With r²SCAN, we obtain for Al2Zn2Au7 [No. 44] a colour CIELAB (L*) of 88, a colour CIELAB (a*) of 0.00, a colour CIELAB (b*) of 1 and a colour CIELAB (C*) of 1.
With r²SCAN, we obtain for Nb4B3C2 [No. 63] a colour CIELAB (L*) of 83, a colour CIELAB (a*) of -4, a colour CIELAB (b*) of 4 and a colour CIELAB (C*) of 6.
Calculations on Al3Mn [No. 136] with r²SCAN yield a colour CIELAB (L*) of 76, a colour CIELAB (a*) of -1, a colour CIELAB (b*) of 0.00 and a colour CIELAB (C*) of 1.
Calculations on TiTa5Nb2 [I4/mmm] with r²SCAN yield a colour CIELAB (L*) of 71, a colour CIELAB (a*) of 10, a colour CIELAB (b*) of -3 and a colour CIELAB (C*) of 10.
With r²SCAN, we obtain for Al7Ag2Y2Sr [No. 166] a colour CIELAB (L*) of 81, a colour CIELAB (a*) of -2, a colour CIELAB (b*) of 2 and a colour CIELAB (C*) of 3.
Calculations on La3Ag7Si4 [C2/m] with r²SCAN yield a colour CIELAB (L*) of 77, a colour CIELAB (a*) of 0.00, a colour CIELAB (b*) of 2 and a colour CIELAB (C*) of 2.
With r²SCAN, we obtain for SnRuNiSc [No. 216] a colour CIELAB (L*) of 74, a colour CIELAB (a*) of 2, a colour CIELAB (b*) of -2 and a colour CIELAB (C*) of 3.
Calculations on Pd2Ag3Au4 [C2/m] with r²SCAN yield a colour CIELAB (L*) of 81, a colour CIELAB (a*) of 1, a colour CIELAB (b*) of 6 and a colour CIELAB (C*) of 6.
With r²SCAN, we obtain for Ru5HfSc4 [No. 123] a colour CIELAB (L*) of 71, a colour CIELAB (a*) of -5, a colour CIELAB (b*) of 2 and a colour CIELAB (C*) of 5.
With r²SCAN, we obtain for PtNb2Ta5 [No. 12] a colour CIELAB (L*) of 82, a colour CIELAB (a*) of 1, a colour CIELAB (b*) of 7 and a colour CIELAB (C*) of 7.
Calculations on Zn2AuCaSi [No. 107] with r²SCAN yield a colour CIELAB (L*) of 77, a colour CIELAB (a*) of -4, a colour CIELAB (b*) of -5 and a colour CIELAB (C*) of 6.
Calculations on Zr5Rh2In4 [Pbam] with r²SCAN yield a colour CIELAB (L*) of 79, a colour CIELAB (a*) of 0.00, a colour CIELAB (b*) of 3 and a colour CIELAB (C*) of 3.